Calculated properties

formula; symmetry; system; theory; remark; E_vac − E_F [eV]; lab value
Hf-Ni-Al compound HfNiAl; P-62m; (10-10) surface, 5.9 Å film; v2-sregTM; -; 4.03; -
indium telluride In2Te; Cmcm; (010) surface, 19.4 Å film; MS0; -; 4.42; -
GdSc4Fe5; P4/m; (211) surface; r²SCAN; -; 3.47; -
yttrium iron germanide YFe4Ge2; P4_2/mnm; (100) surface, 3.6 Å film; r²SCAN; doubtful; 4.40; -
CoIr3; C2/m; (111) surface, ending in CoIr3 over CoIr3; r²SCAN; -; 5.37; -
lanthanum protactinium nitride LaPa3N4; Cmmm; (021) surface; r²SCAN; -; 2.35; -
tin selenide Sn5Se7; C2/m; (100) surface, Sn termination above Se, Se, Sn (out of SnSe) and Se; r²SCAN+rVV10; -; 4.52; -
(001)-oriented V3GeC surface; Cmcm; V termination above C; r²SCAN; -; 4.10; -
rhodium boride RhB; P6_3/mmc; (10-12) surface, Rh termination above 2 B; r²SCAN; -; 4.99; -
radium palladium oxide Ra9Pd6O2; R-3; (10-11) surface; r²SCAN; -; 2.35; -
titanium tin hydride Ti5Sn2H8; P4/mmm; (001) surface; GGA-PBEsol; -; 4.80; -
V-Pd compound VPd2; Immm; (051) surface; r²SCAN; -; 4.50; -
lanthanum platinum oxide La5Pt2O12; C2/m; (11-2) surface, O termination above PtO4, O and 5 La; r²SCAN; -; 4.92; -
europium silicide EuSi6; Cmcm; (100) surface, EuSi6 termination above EuSi6; r²SCAN; -; 4.08; -
(10-10)-oriented hexagonal Laves phase WBe2 surface; -; 2 Be termination above W2Be; r²SCAN; -; 4.67; -
Bi2GaO6; P42/mnm; (110) surface; r²SCAN; -; 6.16; -
Sr-Ca-Zn compound SrCa2Zn3; P4/mmm; (101) surface, 10.5 Å film; mTASK; -; 2.32; -
Li2Pd; P6/mmm; (11-20) surface; r²SCAN; -; 3.07; -
Ca-Mg-La compound CaMgLa2; P4mm; (110) surface, 10.4 Å film; r²SCAN; -; 2.82; -
Ba-Pd compound BaPd5; P6/mmm; (30-31) surface; r²SCAN; -; 3.82; -
(001)-oriented delta-Ni2Si surface; -; Ni termination above Si; r²SCAN; -; 4.51; Ni2Si (Pnma): work function = 4.9 eV
calcium platinum silicide CaPtSi; Pnma; (001) surface, Ca termination above Pt; r²SCAN; -; 2.12; -
(100)-oriented La4GeSb surface; P2_1/m; 12.2 Å film; GGA-PBEsol; -; 2.51; -
Zr-Pt-Al compound Zr6Pt7Al16; Fm-3m; (111) surface, 3 Zr termination above 3 Al; r²SCAN; -; 4.08; -